Calculated properties

- Sb2PoSe2 in R3m: r²SCAN+rVV10 electron effective mass 0.23 mₑ
- KCaP in P4/nmm: r²SCAN+rVV10 electron effective mass 0.34 mₑ
- In5GaS7 in P21/m: r²SCAN electron effective mass 0.39 mₑ
- C12H8Ag3N3O7 in P-1: r²SCAN+rVV10 electron effective mass 4.20 mₑ
- C12H10N2PtS2 in C2/c: r²SCAN+rVV10 electron effective mass 5.80 mₑ
- CsNa2CuCl4 in Cmcm: r²SCAN+rVV10 electron effective mass 0.42 mₑ
- AlGeO2(AsO4) in P1: r²SCAN+rVV10 electron effective mass 0.49 mₑ
- Li6S2Se in I4/mmm: r²SCAN (remark: doubtful) electron effective mass 0.39 mₑ